DFT results

r2SCAN predicts that Ir-193 Moessbauer spectrometry of IrV₂C (P6₃/mmc, hexagonal) has an Ir isomer shift δ (vs. Ir metal) of 0.60 mm/s.
r2SCAN gives Ir-193 Moessbauer spectrometry of IrNiCo₂Sc₄ (R3̄m, rhombohedral) an Ir isomer shift δ (vs. Ir metal) of 2.10 mm/s.
r2SCAN predicts that Ir-193 Moessbauer spectrometry of ZnIr₂Ta (Pmmm, orthorhombic) has an Ir isomer shift δ (vs. Ir metal) of 0.41 mm/s.
r2SCAN predicts that Ir-193 Moessbauer spectrometry of GaIrNi₁₄ (Amm2, orthorhombic) has an Ir isomer shift δ (vs. Ir metal) of 0.75 mm/s.